Computed values

According to r2SCAN, largely disordered CuNb on amorphous HfSiO4 with 7 O/nm² between them (remark: a learned potential made the glass) has a work function of the parted electrode of 4.694 eV. At the r2SCAN level, a crystalline Ta3HfN4 electrode on HfSiO4 (remark: a learned potential made the glass) shows a work function of the parted electrode of 4.622 eV and a unrelaxed work of separation of 0.795 J/m².